Calculated properties

1. rhombohedral Co4PtGa5 (space group R-3m): r2SCAN theoretical density 10.40 g/cm³, energy above the convex hull of competing phases 44 meV per atom, cohesive energy (E_coh) 4.14 eV atom⁻¹, density of states at the Fermi level 0.24 per eV per atom
2. orthorhombic CaAg2 (space group Imma): r2SCAN+rVV10 theoretical density 6.27 g/cm³, energy above the convex hull of competing phases -22 meV per atom, cohesive energy (E_coh) 3.10 eV atom⁻¹, density of states at the Fermi level 0.36 per eV per atom
3. monoclinic SrGa4O7 (space group C2/c): r2SCAN theoretical density 4.65 g/cm³, energy above the convex hull of competing phases 4 meV per atom, cohesive energy (E_coh) 5.06 eV atom⁻¹
4. Be3Bi2P4 (space group P21212): r2SCAN+rVV10 theoretical density 5.23 g/cm³, energy above the convex hull of competing phases 97 meV per atom, cohesive energy (E_coh) 3.63 eV atom⁻¹, density of states at the Fermi level 0.07 per eV per atom
5. tetragonal Ba4LaIn2HfO10 (space group P4/mmm), spin-unpolarized: r2SCAN theoretical density 6.92 g/cm³, cohesive energy (E_coh) 5.74 eV atom⁻¹
6. SnAs (space group Pbam): r2SCAN+rVV10 theoretical density 5.20 g/cm³, energy above the convex hull of competing phases 43 meV per atom, cohesive energy (E_coh) 3.31 eV atom⁻¹
7. tetragonal Pr3Mg (space group I4/mmm): r2SCAN theoretical density 5.71 g/cm³, energy above the convex hull of competing phases 37 meV per atom, density of states at the Fermi level 1.13 per eV per atom
8. rhombohedral Mo3N2 (space group R-3m): PBEsol theoretical density 9.53 g/cm³, energy above the convex hull of competing phases 6 meV per atom, density of states at the Fermi level 0.53 per eV per atom
9. Y2Ti2O5S2 (space group I4/mmm): r2SCAN theoretical density 4.25 g/cm³, energy above the convex hull of competing phases -35 meV per atom, cohesive energy (E_coh) 6.62 eV atom⁻¹
10. tetragonal CsI2F (space group P4/mmm): r2SCAN+rVV10 theoretical density 4.54 g/cm³, energy above the convex hull of competing phases 26 meV per atom, cohesive energy (E_coh) 2.62 eV atom⁻¹
11. monoclinic Sr2GeO4 (space group P21/c): r2SCAN theoretical density 4.95 g/cm³, energy above the convex hull of competing phases -51 meV per atom, cohesive energy (E_coh) 5.41 eV atom⁻¹
12. BiSbCl8 (space group P-1): rev-vdW-DF2 theoretical density 3.22 g/cm³, energy above the convex hull of competing phases 21 meV per atom